DFT results

DFT-r2SCAN gives CoRuTaTi (Pmmm) a density of states within about 0.4 eV of the Fermi energy of 0.487 states/eV per atom, a spin polarization near the Fermi level of 46.62 % and a maximum spin magnetic moment on a single atom of 1.627 μ_B. DFT-PBEsol predicts that neutral Si on the Pt site (Si_Pt) in GaPt₄Si (P4/mmm) (24 atoms per supercell) has a density of states within about 0.4 eV of the Fermi energy of 0.348 states/eV per atom. mBEEF predicts that Mo₂TiWTe₈ (Pmm2) (under 1 GPa pressure) has a density of states within about 0.4 eV of the Fermi energy of 0.429 states/eV per atom. PBEsol+SOC predicts that PuGe₃ (P4/mmm) has a density of states within about 0.4 eV of the Fermi energy of 1.054 states/eV per atom, a maximum spin magnetic moment on a single atom of 4.259 μ_B and a largest absolute orbital contribution to an atom's magnetic moment of 1.799 μ_B. vdW-DF-C09 gives Y₄As₂PSb (Cmmm) a density of states within about 0.4 eV of the Fermi energy of 0.147 states/eV per atom. DFT-PBEsol predicts that BiIn₂Au₈ (P1̄) has a density of states within about 0.4 eV of the Fermi energy of 0.316 states/eV per atom. DFT-HSE06 predicts that Nb₆TiC₂N₅ (Imm2) has a density of states within about 0.4 eV of the Fermi energy of 0.344 states/eV per atom. HSE03 gives Au on the Cu site (Au_Cu) (site 5 of 5) in Cu₅Pt (Cm) (substitution level 1/30) a density of states within about 0.4 eV of the Fermi energy of 0.281 states/eV per atom. DFT-r2SCAN predicts that neutral Rh on the Mg site (Rh_Mg) in RhIrTiMg (F4̄3m) (32 atoms per supercell) has a density of states within about 0.4 eV of the Fermi energy of 0.405 states/eV per atom. DFT-r2SCAN gives Ag on the Au site (Ag_Au) in In₃Au₂ (P3̄m1) (25% Ag substitution) a density of states within about 0.4 eV of the Fermi energy of 0.345 states/eV per atom. TM gives Pt4Rh6LiAu (I4/mmm) a density of states within about 0.4 eV of the Fermi energy of 1.359 states/eV per atom. r2SCAN+D3(BJ)-ATM gives La₃YO (Pm3̄m) a density of states within about 0.4 eV of the Fermi energy of 0.912 states/eV per atom. SCAN predicts that a neutral Hf vacancy (V_Hf) (site 1 of 3) in Al₂TaHf₃C₂ (P3m1) (32 atoms per supercell) has a density of states within about 0.4 eV of the Fermi energy of 0.341 states/eV per atom. DFT-PBEsol gives Pt₉Rh₂Fe (P4/mmm) a density of states within about 0.4 eV of the Fermi energy of 1.327 states/eV per atom, a spin polarization near the Fermi level of -4.66 % and a maximum spin magnetic moment on a single atom of 3.258 μ_B. DFT (LDA) gives Sb on the As site (Sb_As) (next to 6 Os and 3 Zr) in OsZrAs (P31m) (substitution level 1/9) (remark: doubtful: the cells may differ in a second way, such as a distortion that only some of them made, so their differences needn't come from the stated change) a density of states within about 0.4 eV of the Fermi energy of 0.464 states/eV per atom. optPBE-vdW gives a neutral Zr vacancy (V_Zr) in GaPd₅Zr (P4/mmm) (28 atoms per supercell) a density of states within about 0.4 eV of the Fermi energy of 0.514 states/eV per atom. DFT-HSE06 gives Ta on the Sc site (Ta_Sc) in Rh₉WSc₂ (P4/mmm) (substitution level 1/8) a density of states within about 0.4 eV of the Fermi energy of 0.540 states/eV per atom. HSE03 gives Sn₃NiRe₂ (Cmmm) a density of states within about 0.4 eV of the Fermi energy of 0.377 states/eV per atom. DFT-PBEsol predicts that NiV₅ (P6₃/mmc) (under +3.6% shear between [11̄00] and [0001]) has a density of states within about 0.4 eV of the Fermi energy of 1.188 states/eV per atom, an energy relative to the unstrained structure of 3.642 meV atom⁻¹ and a stress in shear of 2.563 GPa. rVV10 predicts that BaCd2 (Imma) has a density of states within about 0.4 eV of the Fermi energy of 0.810 states/eV per atom. DFT-r2SCAN predicts that Ga₂CaBaSi₂ (P6₃/mmc) has a density of states within about 0.4 eV of the Fermi energy of 0.367 states/eV per atom. rev-vdW-DF2 gives ZrMnNi4Te6 (Pm) a density of states within about 0.4 eV of the Fermi energy of 0.779 states/eV per atom, a spin polarization near the Fermi level of 16.55 % and a maximum spin magnetic moment on a single atom of 2.870 μ_B. DFT-HSE06 gives a neutral Pt vacancy (V_Pt) in SnPdPtRh (Pmmm) (32 atoms per supercell) a density of states within about 0.4 eV of the Fermi energy of 0.586 states/eV per atom. DFT-r2SCAN predicts that a neutral Ne interstitial (Neᵢ) in SnMnCuSe₄ (Imma) (28 atoms per supercell) has a density of states within about 0.4 eV of the Fermi energy of 0.293 states/eV per atom, a spin polarization near the Fermi level of 61.04 %, a net spin magnetic moment per cell of 15.55 μ_B and a maximum spin magnetic moment on a single atom of 4.228 μ_B.